crystal & symmetry & method & result \\
\hline
La$_2$Te$_2$S & R$\bar{3}$m, #166 & PET-OMat-S+D3(BJ) (machine-learned potential) & conventional cell volume (hexagonal axes) 504.8 Å³; number of formula units Z 3; volume per atom 33.65 Å³ \\
RbBS$_3$ & P2$_1$/c, #14 & r²SCAN & conventional cell volume 478.8 Å³; number of atoms in the cell 20; volume per atom 23.94 Å³ \\